Calculated properties

r²SCAN+rVV10 shifted to the HSE06 gap predicts that BaSrZnTe3 (Pnma, #62) has a n∞ of 2.58, a high-frequency dielectric constant ε∞ of 6.63, an index of refraction n for 589 nm light of 2.87, a long-wavelength birefringence of 0.018, a double refraction for 589 nm light of 0.028 and an absorption threshold for vertical transitions at α = 1 μm⁻¹ of 2.24 eV.
DFT (r2SCAN) gives SrY2Ir9 (R-3m, #166) a volume-normalized absorption cross section of a small nanosphere in water (400–700 nm) of 12 μm²/μm³ and a volume-normalized absorption cross section of a small nanosphere in water (700–1350 nm) of 3.4 μm²/μm³.
MACE-MPA-0 (machine-learned potential) predicts that Ir2Co4PtGeSi4 (I4mm, #107) has an isotropic shear modulus μ (Hill approximation) of 59.25 GPa, a Hill-averaged Young's modulus of 162.9 GPa, an elastic stiffness coefficient c11 of 333.7 GPa, an elastic stiffness coefficient c12 of 155.2 GPa, an elastic stiffness coefficient c13 of 168.6 GPa and an elastic stiffness coefficient c33 of 291.7 GPa.
DFT (r2SCAN) predicts that Ba2SrCaAu (P4/mmm, #123) has a modulus of rigidity (G) of 9.3 GPa, a Young's modulus of 23.8 GPa, a ν of 0.28, a density of 3.99 g/cm^3, a K of 18.1 GPa and a universal anisotropy of 0.27.
r²SCAN with HSE06 band edges gives Al on Si's site in 3C-SiC (F-43m) an acceptor ionization energy (-/0) of 0.18 eV and a (-/0) thermodynamic transition level below the conduction band edge of 2.05 eV. As measured, SiC (3C, F-43m) has a defect level above the valence band of 0.26 eV (for Al, 300 K, acceptor) and a defect level above the valence band of 250 meV (for Al, acceptor, approximate value).
DFT (r2SCAN) predicts that Y5TiAs6 (C2/m) has a Fermi-level density of states of 0.25 per eV per atom.
DFT (r2SCAN) predicts that HfNiGe(001) (Pnma, #62) (outermost layer Ni, subsurface Ge) has a scalar surface stress ½ Tr f (positive if tensile) of 1.9 N/m.
r²SCAN+U gives Zr2MoO6 (P-1, #2) (remark: the magnetic order is undecided) a net magnetic moment μ of 0.22 μ_B/atom.
DFT (r2SCAN) gives yttrium iridate (Fd-3m, #227) an average iridium spin moment with its induced spin polarisation included of 0.99 Bohr magnetons.
DFT (r2SCAN) predicts that Zr3PtAu2Al3 (P-62m, #189) has a modulus of rigidity (G) of 75.8 GPa, a Young's modulus of 195 GPa, a ν of 0.29, a density of 9.55 g/cm^3, a K of 152 GPa and a universal anisotropy of 0.33.
DFT (r2SCAN) gives Mg3Cu8In (P3m1, #156) an ε″ (interband, 0.5 eV) of 164, an ε″ (interband, 0.75 eV) of 85, an ε″ (interband, 1 eV) of 51, an ε″ (interband, 1.25 eV) of 22, an ε″ (interband, 1.5 eV) of 12 and an ε″ (interband, 2 eV) of 12.
r²SCAN+rVV10 gives a MnAl(201) (P4/mmm)/K2Se(110) (Fm-3m) stack, lattice match 2 (remark: this method failed a lab check: work of separation) a work of separation per unit area of 0.951 J m-2.
DFT-PBEsol gives MgCd7SSe7 (P3m1, #156) ((0001) biaxial strain, ε = -1%) a lowest optical-branch frequency at the BZ center (negative for an imaginary mode) of 16.78 cm-1.
DFT (r2SCAN) predicts that vanadium arsenide (P-6m2, #187) has an unscreened intraband plasma energy of 1.91 eV, a lowest of the three principal unscreened plasma energies of 1.64 eV, a ħω of the lowest plasmon of 21.11 eV, an αs (opaque sample) of 46 %, a fraction of daylight transmitted by a 10-nm-thick film of 19 % and a bandwidth of hyperbolic dispersion of 0.00 eV.
hybrid DFT (HSE06) predicts that Na4OBr2 (I4/mmm) has a calculated Eg^dir of 3.46 eV and a calculated band gap with SOC of 3.44 eV.
r²SCAN's bands fitted to HSE06's (with spin-orbit coupling) gives AgGaTeSe (Cc, #9) (temperature: 600, bands: hse06, doping: 19) an Eg used (HSE06+SOC, < 0 for band overlap) of 1.20 eV.